Simulation summary

Q: What does r²SCAN+rVV10 give for monoclinic Tl$_{2}$Cu$_{2}$ThSe$_{4}$ (C2/m, #12)?
A: The atomic volume is 25.3 A^3/atom.

Q: What does r²SCAN give for tetragonal CoIrPd (I4mm, #107)?
A: The magnetization M is 1.10 μB per atom.

Task: estimate the r²SCAN result for half-Heusler MnIrSb.
Answer: bulk modulus 138 GPa

Task: estimate the r²SCAN+rVV10 result for triclinic TiWS$_{4}$ (P1, #1).
Answer: theoretical minimum direct energy gap 0.42 eV